Simulation summary

La2Pd2Sn in P4/mbm by r²SCAN => absorption of a small sphere in water (400 to 700 nm) 17 μm²/μm³, absorption of a small sphere in water (700 to 1350 nm) 6.7 μm²/μm³
VCoSiGe in Pmm2, 1 + 1 superlattice by GAM => density of states within about 0.4 eV of the Fermi level 0.764 states/eV per atom
monoclinic As₃H₂Mg₃NaO₁₂ in C2/c by r²SCAN => quadrupole coupling size (H) 0.086 MHz, highest NQR line (H) 0.073 MHz
orthorhombic RuY₂Zn₂ in Immm by r²SCAN => absorption of a small sphere in water (400 to 700 nm) 16 μm²/μm³, absorption of a small sphere in water (700 to 1350 nm) 6.6 μm²/μm³
tetragonal EuGe₂Ni₂ in I4/mmm by r²SCAN => states at the Fermi level per eV per atom of its element (Eu 5d) 0.57, states at the Fermi level per eV per atom of its element (Eu 4f) 1.07, states at the Fermi level per eV per atom of its element (Ni 3d) 0.80, states at the Fermi level per eV per atom of its element (Ge 4s) 0.039, states at the Fermi level per eV per atom of its element (Ge 4p) 0.42
crystalline Ta₃MoC₄ on a-HfO₂ by r²SCAN (remark: a learned potential made the glass; this method failed its lab check) => effective work function 4.049 eV
tetragonal YCm₄N₅ in I4/m by r²SCAN => field gradient Vzz (Y) 1.83 ×10²¹ V/m², field gradient's asymmetry (Y) 0.00
orthorhombic CoCrIrV in Pmmm by r²SCAN => volume 12.9 Å³ per atom
ferroelectric orthorhombic ZrO₂(100)/tetragonal Rb₂CaH₄(001) interface by r²SCAN+rVV10 with HSE06 band edges => valence offset (film less substrate) -1.28 eV, conduction offset (film less substrate) -0.207 eV
cubic CuGaIrPd in F4̄3m by AM05 => density of states within about 0.4 eV of the Fermi level 0.439 states/eV per atom
trigonal BaIrO₆Rh in P312 by LAK (remark: doubtful: the average over energy may be far from the value at the Fermi level itself, and can even change the other way) => density of states within about 0.2 eV of the Fermi level 0.379 states/eV per atom
cubic LaRhSi in P2₁3, tin at the silicon position, 1 in 8 by HSEsol => density of states within about 0.4 eV of the Fermi level 0.319 states/eV per atom
low-temperature covellite (CuS) by r²SCAN => resistivity at 300 K (a) 21 μΩ cm, resistivity at 300 K (b) 23 μΩ cm, resistivity at 300 K (c) 200 μΩ cm
Y3Co7Si2 in R-3m by r²SCAN => field gradient Vzz (Si) -3.62 ×10²¹ V/m², field gradient's asymmetry (Si) 0.00
orthorhombic GaLaOTe₂ in Pca2₁, on the lattice of LaGaOSe2 by r²SCAN+D3(BJ)-ATM => calculated smallest direct gap 0.254 eV
SnTiO4 in Cc by SCAN => mean electron effective mass 3.95 electron masses
tetragonal O₄SnZn₂ in P4₁22 by r²SCAN => rms displacement at 298 K (Zn, c) 0.078 Å, rms displacement at 298 K (Zn, perpendicular to c) 0.078 Å, rms displacement at 298 K (Sn, c) 0.062 Å, rms displacement at 298 K (Sn, perpendicular to c) 0.062 Å, rms displacement at 298 K (O, c) 0.075 Å, rms displacement at 298 K (O, perpendicular to c) 0.075 Å
tetragonal Ni₂Si₂Zr in I4/mmm by PBEsol => shear modulus 89 GPa, Young's modulus 230 GPa
hexagonal GdInZn in P6₃/mmc, (101̄0) facet, terminated by ZnIn over 2 Gd by r²SCAN => outer atoms move out from slab middle (Zn) 0.04 Å, outer atoms move out from slab middle (In) 0.13 Å
tetragonal Ag₄BrI₃ in I4̄2m by r²SCAN+rVV10 => energy above hull 37 meV/atom, cohesive energy 2.59 eV/atom, density 5.56 g/cm³, formation energy with spin-orbit coupling -0.261 eV/atom
orthorhombic Ga₆LiSi in Imma, (010) facet by r²SCAN+rVV10 => work function 4.64 eV
hexagonal IrMgP in P6̄m2 by HSE06 (remark: doubtful: it includes the strain energy of another functional's geometry) => formation energy -0.59 eV per atom
cubic As₃Ga₄N in P4̄3m by HSE06 + spin-orbit coupling => undoped conductivity over relaxation time (300 K) 1.8 ×10¹⁸ per Ω m s, undoped conductivity over relaxation time (600 K) 3.6 ×10¹⁸ per Ω m s, undoped conductivity over relaxation time (900 K) 6.2 ×10¹⁸ per Ω m s
orthorhombic Ba₂HfOS₃ in Immm by r²SCAN => volume 24.1 Å³ per atom